Computed values

r²SCAN predicts that NiTeS2 [R-3m] has a magnitude of the spin contribution to the nickel magnetic moment in the presence of SOC of 0.94 μB.
r2SCAN+U+rVV10 predicts that Cu2FeI4 [#121] has a magnitude of the spin contribution to the iron magnetic moment in the presence of SOC of 3.55 μB.
r2SCAN+rVV10 gives NpSe2Cl2 [#12] a magnitude of the spin contribution to the neptunium magnetic moment in the presence of SOC of 2.97 μB.
r²SCAN predicts that Ti6Fe5Ir [#65] has a magnitude of the spin contribution to the titanium magnetic moment in the presence of SOC of 0.62 μB and a total spin mag. moment incl. SO coupling of 1.51 μB per formula unit.
r2SCAN+rVV10 gives LiReCl6 [C2/m] a magnitude of the spin contribution to the rhenium magnetic moment in the presence of SOC of 1.15 μB.
r2SCAN+rVV10 predicts that NpSbTe4 [#12] has a magnitude of the spin contribution to the neptunium magnetic moment in the presence of SOC of 3.09 μB.
r²SCAN gives CsNaHgF6 [#149] a magnitude of the spin contribution to the mercury magnetic moment in the presence of SOC of 0.58 μB and a magnitude of the spin contribution to the fluorine magnetic moment in the presence of SOC of 0.23 μB.
r2SCAN+rVV10 predicts that Ba2FeTe3 [#62] has a magnitude of the spin contribution to the iron magnetic moment in the presence of SOC of 3.32 μB.
r2SCAN+rVV10 gives CsIn2NpCl6 [#146] a magnitude of the spin contribution to the neptunium magnetic moment in the presence of SOC of 3.53 μB and a total spin mag. moment incl. SO coupling of 3.88 μB per formula unit.
r2SCAN+rVV10 predicts that Na3TlCe2Se6 [#12] has a magnitude of the spin contribution to the cerium magnetic moment in the presence of SOC of 0.79 μB.
r2SCAN+U gives Sr2ScNpO6 [#14] a magnitude of the spin contribution to the neptunium magnetic moment in the presence of SOC of 1.71 μB.
r²SCAN predicts that Hf2Co3Zn [#166] has a magnitude of the spin contribution to the hafnium magnetic moment in the presence of SOC of 0.26 μB, a magnitude of the spin contribution to the cobalt magnetic moment in the presence of SOC of 1.52 μB and a total spin mag. moment incl. SO coupling of 3.35 μB per formula unit.
r2SCAN+U gives Tl2NiSnO6 [#5] a magnitude of the spin contribution to the nickel magnetic moment in the presence of SOC of 1.70 μB.
r²SCAN gives Ti2Ir2GaAl [P-6m2] a magnitude of the spin contribution to the titanium magnetic moment in the presence of SOC of 0.34 μB.
r2SCAN+U gives Ba4MnSb3O12 [#229] a magnitude of the spin contribution to the manganese magnetic moment in the presence of SOC of 4.19 μB.
r²SCAN gives TiRhPt6 [#123] a magnitude of the spin contribution to the rhodium magnetic moment in the presence of SOC of 0.52 μB.